Simulation summary

With DFT (r2SCAN), we obtain for a He$_\text{i}$ center in Ru$_{7}$B$_{3}$ [P6$_{3}$mc] a binding energy of one added He atom of -4.32 eV, a volume that one added He atom takes up of 8.5 Å³ and a change of the cell's net moment with one He atom added of 0.00 μB. Calculations on a He$_\text{i}$ center in Sc$_{6}$Hf$_{2}$C$_{7}$ [Fm-3m] with DFT (r2SCAN) yield a binding energy of one added He atom of -0.61 eV, a volume that one added He atom takes up of -0.1 Å³ and a change of the cell's net moment with one He atom added of 0.79 μB.